Simulation summary

| Crystal | Symmetry | Theory | Unit cell volume (Z = 1) [Å³] | Volume per atom [Å³] |
|---|---|---|---|---|
| Ti2Nb3WN6 (titanium niobium tungsten nitride) | P3m1, #156 | PBEsol | 119.8 | 9.987 |